Calculated properties

Q: What does r2SCAN give for Co2NbSc2 in No. 71?
A: The shortest Co–Co bond length is 2.24 Å, the shortest Nb–Co bond length is 2.42 Å and the shortest Sc–Co bond length is 2.82 Å.

Q: What does r2SCAN give for Ir4MnRh in No. 12?
A: The shortest Ir–Ir bond length is 2.68 Å, the shortest Mn–Ir bond length is 2.69 Å and the shortest Rh–Ir bond length is 2.70 Å.

Q: What does r2SCAN+U give for Sr10CoFe4Mo5O30 in P-1?
A: The shortest Mo–O bond length is 1.89 Å, the shortest Fe–O bond length is 2.04 Å, the shortest Co–O bond length is 2.06 Å and the shortest Sr–O bond length is 2.57 Å.

Task: estimate the r2SCAN+U result for Np2O6Pa in No. 71.
Answer: shortest Pa–O bond length 2.29 Å and shortest Np–O bond length 2.38 Å